Computed values

Ti2SnO6 (space group P-31m), Fe_Sn / r2SCAN with HSE06 band edges (remark: further charges may be stable) / emission FWHM at 300 K for electron capture in charge state +4 0.50 eV
RbLuO2 (space group R-3m), O vacancy / r2SCAN with HSE06 band edges (remark: further charges may be stable) / emission FWHM at 300 K for electron capture in charge state +2 0.53 eV
CsTbZnSe3 (space group Cmcm), Fe_Zn / r2SCAN+rVV10 with HSE06 band edges / FWHM at 300 K of the luminescence from hole capture by a centre of charge -1 0.34 eV
AgMg2InSe4 (space group I-42m), V_Ag / r2SCAN+rVV10 with HSE06 band edges (remark: further charges may be stable) / emission FWHM at 300 K for electron capture in charge state 0 0.38 eV
epsilon-GaSe, Cl_Se, Wyckoff site 2g, x = 0, y = 0, z = 0.35 / r2SCAN+rVV10 with HSE06 band edges / FWHM at 300 K of the luminescence from hole capture by a centre of charge 0 0.44 eV
Ba4TiSb4 (space group P4_2/nmc), O_Sb / r2SCAN+rVV10 with HSE06 band edges / FWHM at 300 K of the luminescence from hole capture by a centre of charge 0 0.20 eV
BaCa2MgSi2O8 (space group P-3), N on O's site, site 6g at 0.12 0.35 0.68 / r2SCAN with HSE06 band edges / emission FWHM at 300 K for electron capture in charge state 0 0.76 eV
ordered CuAlTe1.5Se0.5 (space group C2), Si_Al / r2SCAN+rVV10 with HSE06 band edges / FWHM at 300 K of the luminescence from hole capture by a centre of charge 0 0.30 eV